Simulation summary

[r2SCAN+U] SrMoSbO6 (P-31c): average volume of strontium atoms by Bader partitioning = 18.1 Å³, average volume of molybdenum atoms by Bader partitioning = 9.5 Å³, average volume of antimony atoms by Bader partitioning = 9.1 Å³, average volume of oxygen atoms by Bader partitioning = 15.5 Å³
[PBEsol] TaMnCo2 (Fm-3m, No. 225), (110) surface plane, 4.2 Å film: DOS near E_F (about ±0.2 eV) = 0.842 states/eV per atom, spin polarisation in the vicinity of the Fermi level = -12.33 %, maximum local spin moment = 3.365 μ_B
[r²SCAN] MnP-type WP (Pnma): interband contribution to ε_2 at 3 eV = 16, interband contribution to ε_2 at 5 eV = 13
[r²SCAN] Mg2AgInSe4 (Cm, No. 8), (010) surface plane, 4.3 Å film: specific surface energy = 0.37 J/m^2
[r2SCAN+U] LaNiTeO6 (C2): pressure coefficient of the band gap dE_g/dP = 9.7 meV/GPa, calculated bandgap volume deformation potential α_V = -1.36 eV, calculated direct-gap volume deformation potential a_V = -1.23 eV, d ln μ/d ln V of the magnetic moment μ = 1.13, hydrostatic bulk modulus = 139 GPa
[r²SCAN] Ba2Au4In3Sb (P-4m2, No. 115): main component V_zz of the EFG tensor at Ba = -1.84 ×10²¹ V/m², barium electric field gradient (EFG) asymmetry parameter = 0.40, size of the Ba NMR quadrupolar coupling C_Q = 10.5 MHz, position of the highest-frequency peak in the barium NQR spectrum = 5.39 MHz, main component V_zz of the EFG tensor at Sb = -15.3 ×10²¹ V/m², antimony electric field gradient (EFG) asymmetry parameter = 0.00
[r2SCAN+rVV10] amorphous Hf49Ta23Mg17Al11 oxide (remark: a learned potential made the glass): Cahill–Pohl κ_min at 300 K = 0.93 W/mK, high-temperature limit of the Cahill-Pohl minimum thermal conductivity = 1.0 W/mK, longitudinal sound velocity = 4.74 km/s, transverse speed of sound = 2.54 km/s
[r2SCAN+rVV10] C10H12CdN2O8S2 (P2_1/c, No. 14): electron effective mass m* = 13.00 m_e
[r²SCAN] Ir3Si (I4/mcm, No. 140): V/N = 13.7 Å^3/atom
[HSEsol] Pb2SSe, free-standing 2D crystal, -1.6% biaxial strain in its plane: calculated VBM–CBM gap = 1.74 eV
[r2SCAN+rVV10] C12H16O2 (P21/c): hole mass along an axis tilted 14° from [10−1] = 3.6 m_e, hole mass along an axis tilted 17° from [101] = 9.8 m_e, hole effective mass along the b axis = 17 m_e
[r²SCAN] YMg7Cu5 (Imm2, No. 44): density of electronic states at ε_F = 0.45 per eV per atom